DFT results

- RbYCo2Cl8 (C2/m): r2SCAN+U+rVV10 calculated bandgap energy 3.27 eV
- ZrS2 (zirconium(IV) sulfide) (C2/m, #12): SCAN+rVV10 calculated bandgap energy 1.26 eV; vs experiment: ZrS2 (C6, P-3m1): band gap 1.68 eV (indirect)